When MnSiO3 (P21/c) is calculated with r2SCAN+U, the bulk modulus is 83 GPa. Measurements on it find a bulk modulus of 102 GPa (clinopyroxene P21/c).

We ran hybrid DFT (HSE06) on Zn2SiO4 (I-42m) and found that its calculated band gap is 4.62 eV. As measured, Zn2SiO4 (willemite, R-3) has a band gap of 5.4 eV.

When Hf3NiPd2GaAl2 (Amm2) is calculated with DFT (r2SCAN), the elastic constant (C44) is 79.5 GPa, the elastic constant (C55) is 101 GPa and the elastic constant (C66) is 101 GPa.

When Cu(111) on HfSiO4(101) (zircon structure) is calculated with r2SCAN+rVV10, the spacing is 2.29 Å.

We ran r2SCAN with HSE06 band edges on a vacancy on the In sublattice (VIn) in ScInO3 (R-3) (growth conditions giving the lowest defect formation energy) (remark: further charges may be stable) and found that its formation energy with Fermi level at valence band top (charge +2) is 3.17 eV, its formation energy with Fermi level at valence band top (charge +1) is 4.38 eV, its formation energy with Fermi level at valence band top (charge 0) is 6.05 eV, its formation energy with Fermi level at valence band top (charge -1) is 7.47 eV, its formation energy with Fermi level at valence band top (charge -2) is 8.70 eV and its formation energy with Fermi level at valence band top (charge -3) is 10.60 eV.

When Pb4Sn3S7 (Imm2) is calculated with DFT (PBEsol), the energy of formation is -0.52 eV/atom.

We ran HSE06 with spin–orbit coupling on free carriers (electrons) in TlLuTe2 (R-3m) and found that its Seebeck coefficient at 900 K (doping 1e+18 per cm³) is -368 μV/K, its Seebeck coefficient at 900 K (doping 1e+19 per cm³) is -514 μV/K, its Seebeck coefficient at 900 K (doping 1e+20 per cm³) is -324 μV/K and its Seebeck coefficient at 900 K (doping 1e+21 per cm³) is -142 μV/K.

We ran r2SCAN+rVV10 on antimony-121 Mössbauer spectra of Ca2SbS (R-3m) and found that its isomer shift against InSb (Sb) is -0.13 mm/s, its quadrupole coupling (Sb) is 13.02 mm/s, its field gradient Vzz (Sb) is -29.7 ×10²¹ V/m² and its field gradient's asymmetry (Sb) is 0.00.

We ran DFT (r2SCAN) on Mg2Ni3Sn (R-3m) and found that its absorption of a small sphere in water (400 to 700 nm) is 21 μm²/μm³ and its absorption of a small sphere in water (700 to 1350 nm) is 5.0 μm²/μm³.

We ran AMSET (on r2SCAN's bands) on MgZn2Se3 (Cmc21) and found that its mobility of electrons in the cell is 281.0 cm²/(V s) and its mobility of holes in the cell is 18.4 cm²/(V s).

We ran rVV10 on Br3F (Cmc21) and found that its hole mass (harmonic mean over directions) is 2.073 m_e.

When VO(SO4)·H2O (P212121) is calculated with r2SCAN+U, the magnetisation is 0.11 T.

We ran r2SCAN+rVV10 on LiAg3Br4 (I-42m) and found that its energy above hull is 62 meV/atom, its cohesive energy is 2.83 eV/atom and its density is 4.79 g/cm³.

When Rb2CaCeS4 (P2/m) is calculated with r2SCAN+rVV10 shifted to the HSE06 gap, the calculated onset above band gap is 0.43 eV, the onset of direct absorption at 10 per μm is 3.03 eV, the direct absorption at 589 nm is 0.00 per μm and the efficiency of an ideal solar cell 0.5 μm thick by direct absorption is 9.8 %.

We ran DFT (r2SCAN) on a Hf–N defect pair (HfZr–NO) in m-ZrO2 and found that its lowest energy found relative to the nearest pair (charge -1, 3.88 Å apart) is 0.00 eV, its lowest energy found relative to the nearest pair (charge -1, 4.05 Å apart) is 0.00 eV, its lowest energy found relative to the nearest pair (charge -1, 4.27 Å apart) is -0.01 eV, its lowest energy found relative to the nearest pair (charge -1, 4.4 Å apart) is -0.01 eV, its lowest energy found relative to the nearest pair (charge -1, 4.47 Å apart) is -0.01 eV and its lowest energy found relative to the nearest pair (charge -1, 4.52 Å apart) is -0.01 eV.

When tetragonal V5Si3 is calculated with optB88-vdW, the net moment is 0.00 μB/atom.

We ran DFT (r2SCAN) on Si0.51B0.31Al0.18O1.75 glass (remark: a learned potential made the glass) and found that its static dielectric constant is 4.037.

When AgInCl4 (I-4) (at 3 GPa) is calculated with DFT (r2SCAN), the calculated band gap is 2.74 eV.

We ran DFT (r2SCAN) on BaRh4Si4 (I4/m) and found that its colour CIELAB (L*) is 77, its colour CIELAB (a*) is 1, its colour CIELAB (b*) is 5 and its colour CIELAB (C*) is 5.

We ran r2SCAN+U on Ca2AlMoO6 (P21/c) and found that its mean Bader charge (Ca) is 1.60 e, its mean Bader charge (Al) is 2.60 e, its mean Bader charge (Mo) is 2.64 e and its mean Bader charge (O) is -1.41 e.

We ran hybrid DFT (HSE06) on CsCrV2O7 (P2/c) and found that its sizes of the largest moments within atomic spheres (Cr) is 2.41 μB.

We ran DFT (r2SCAN) on PrGa3(BO3)4 (R32) and found that its shear modulus is 64 GPa and its Young's modulus is 173 GPa.

When Ga2P3O9F3 (P63/m) is calculated with DFT (r2SCAN), the field gradient Vzz (Ga) is 1.03 ×10²¹ V/m², the field gradient's asymmetry (Ga) is 0.00, the quadrupole coupling size (Ga) is 4.28 MHz, the highest NQR line (Ga) is 2.14 MHz, the field gradient Vzz (P) is 4.45 ×10²¹ V/m² and the field gradient's asymmetry (P) is 0.18.

When HgInGaCl4 (C2/m) is calculated with r2SCAN+rVV10, the quadrupole coupling size (Ga) is 10.4 MHz and the highest NQR line (Ga) is 5.69 MHz.

When Sr4Al2InPbBi8 (Pmm2) is calculated with hybrid DFT (HSE06), the density of states within about 0.4 eV of the Fermi level is 0.381 states/eV per atom.

We ran DFT (r2SCAN) on Hf2Ta2Rh (I4/mmm) and found that its mean Bader charge (Hf) is 1.19 e, its mean Bader charge (Ta) is -0.36 e and its mean Bader charge (Rh) is -1.65 e.

We ran hybrid DFT (HSE06) on substitutional Ca on the Pt site (CaPt) in L10 CoPt (1 out of 16) and found that its density of states within about 0.4 eV of the Fermi level is 0.328 states/eV per atom, its spin polarisation near the Fermi level is -41.64 %, its net spin moment of the cell is 41.73 μB and its largest spin moment on one atom is 2.465 μB.

When antiperovskite Sc3InN (210) is calculated with r2SCAN+rVV10, the work function is 3.42 eV.

When wurtzite GaAs (P63mc) (strained +2.25% in shear between [0001] and [11-20]) is calculated with GFN1-xTB (tight binding), the lowest optical phonon at the zone centre (negative if imaginary) is 47.24 cm⁻¹.

When Sr3As2O (Pbam) is calculated with r2SCAN+rVV10, the elastic constant (C44) is 38.7 GPa, the elastic constant (C55) is 38.3 GPa and the elastic constant (C66) is 27.7 GPa.

We ran r2SCAN+rVV10 on LiPuSbS4 (Imma) and found that its volume is 24.6 Å³/atom.

When SrZn3Ag2 (P6/mmm) is calculated with AM05, the energy of formation is -0.19 eV/atom.